DFT results

When the (010) face of imiterite (Ag2HgS2) (11.8-Å-thick slab) is calculated with hybrid DFT (HSE06), the specific surface energy is 0.4 J/m². When the (121) surface of W4Tc (I4/m) is calculated with DFT (r2SCAN), the specific surface energy is 3.4 J/m². We ran rev-vdW-DF2 on the Rh5Zn4Si(110) surface (P4/mmm) (8.3-Å-thick slab) (remark: doubtful: it includes the strain energy of another functional's geometry) and found that its specific surface energy is 1.9 J/m². When the (110) surface of V2CrFe3Si2 (Pn-3m) is calculated with DFT (r2SCAN), the specific surface energy is 2.5 J/m². We ran DFT (r2SCAN) on the La2Cu2Ge3(041) surface (Cmcm) and found that its specific surface energy is 1.1 J/m². We ran DFT (r2SCAN) on the Zn3Al5(100) surface (P4/mmm) (terminated by a half layer of Zn2Al2 over ZnAl3) and found that its specific surface energy is 1.0 J/m². When the Li4BaPd2(221) surface (P4_2/mnm) is calculated with DFT (r2SCAN), the specific surface energy is 0.6 J/m². We ran DFT (r2SCAN) on the Ta3NiB3(113) surface (Cmcm) (spin polarisation off) and found that its specific surface energy is 3.4 J/m².